[DFT-r2SCAN] Fe2Ni5Rh in No. 55: energy above the convex hull = 0.0 meV per atom, cohesive energy Ec = 4.89 eV per atom, D(EF) = 0.43 per eV per atom, unrenormalised electronic heat capacity coefficient = 8.08 mJ/(mol K²), crystallographic density Dx = 9.28 g/cm^3